Simulation summary

| Crystal | Space group | Functional | Ti-site Vzz [×10²¹ V/m²] | Electric field gradient asymmetry η at the titanium nucleus | Ti quadrupolar coupling magnitude [MHz] | Frequency of the uppermost Ti NQR line [MHz] | Cu-site Vzz [×10²¹ V/m²] | Electric field gradient asymmetry η at the copper nucleus |
|---|---|---|---|---|---|---|---|---|
| TiCuGa | P63/mmc | r²SCAN | -6.09 | 0.09 | 36.4 | 7.79 | 1.83 | 0.13 |